First-principles data

At the r2SCAN level, BaGe3Mg4 in P4/mmm shows a C_v(50 K) of 53.6 J/(mol K), a C_v(100 K) of 123.2 J/(mol K), a C_v(200 K) of 173.6 J/(mol K), a C_v(298 K) of 187.2 J/(mol K), a C_v(600 K) of 196.0 J/(mol K) and a C_v(1000 K) of 198.4 J/(mol K).
At the r2SCAN level, Ca2MgP2 in Cmc2_1 shows a C_v(50 K) of 21.0 J/(mol K), a C_v(100 K) of 63.0 J/(mol K), a C_v(200 K) of 101.5 J/(mol K), a C_v(298 K) of 113.0 J/(mol K), a C_v(600 K) of 121.5 J/(mol K) and a C_v(1000 K) of 123.5 J/(mol K).